First-principles data

[r2SCAN with HSE06 band edges] NaAlSiO4 (Pca21), B on Si's site, site 4a at 0.22 0.05 0.37, in the growth that favours it most (remark: further charges may be stable): defect formation energy E^f for a mid-gap Fermi level = 0.96 eV
[r²SCAN] Sr2IrO4 (I4/mmm): reflectance at a wavelength of 450 nm = 14 %, reflectance at a wavelength of 550 nm = 13 %, reflectance at a wavelength of 633 nm = 9 %, reflectance at a wavelength of 650 nm = 9 %
[r2SCAN+rVV10] BiGeSe4 (P2/c): mean atomic volume = 28.5 Å³/atom
[r2SCAN+rVV10 with HSE06 band edges] ordered Mg0.5Hg0.5SnP2 (I-4), La_Hg, at the allowed chemical potentials that minimize its formation energy: formation energy at the VBM for charge state +1 = 0.69 eV, formation energy at the VBM for charge state 0 = 2.02 eV, formation energy at the VBM for charge state -1 = 4.10 eV
[r2SCAN+rVV10] film of Cu3Au(111) on B-terminated HfB2(0001) (aluminium diboride structure): work of separation = 3.72 J m-2, min(W_sep, 2γ_metal) = 3.26 J m-2, contact angle = 0 °, interlayer distance at the interface = 1.85 Å
[HSE] SrGeTe2 (R-3m): calculated energy band gap = 2.03 eV
[DD-RSH-CAM] zircon-type LuVO4 (I41/amd), W substituting for Lu, 1 in 6: calculated HOMO-LUMO energy gap ΔEHL = 2.724 eV, cell spin magnetic moment = 3 μ_B, maximum site-projected spin moment = 1.079 μ_B
[r2SCAN with HSE06 band edges] Pb2ZrTiO6 (R3m), interstitial Cr, in the growth that favours it most (remark: further charges may be stable): defect formation energy E^f for a mid-gap Fermi level = 2.07 eV
[r2SCAN with HSE06 band edges] Y2(CN2)3 (C2/m), Si_N, chemical potentials from equilibrium with the compound's decomposition products, position 4i, (x, y, z) = (0.31, 0, 0.67) (remark: further charges may be stable): defect formation energy E^f for a mid-gap Fermi level = 7.08 eV
[r²SCAN] ordered MgS0.25Se0.5Te0.25 (C222), under uniaxial strain of -1.6% in the [001] direction: first-shell S bond distance (max.) = 2.473 Å, average Poisson strain = 0.657 %
[r²SCAN] BaSrZnGa (F-43m): reflectance at a wavelength of 450 nm = 66 %, reflectance at a wavelength of 550 nm = 65 %, reflectance at a wavelength of 633 nm = 61 %, reflectance at a wavelength of 650 nm = 61 %
[r²SCAN] Ni2RuIrAl4 (R-3m): unscreened Drude plasma frequency ħω_p = 5.57 eV, lowest unscreened intraband plasma energy over electric-field directions = 5.42 eV, energy of the lowest plasmon mode = 20.56 eV, negative of the ratio of the real to the imaginary part of the permittivity at 633 nm = 0.18, solar-weighted absorptance of an optically thick sample = 41 %, visible light transmission (VLT) through a 10 nm film = 35 %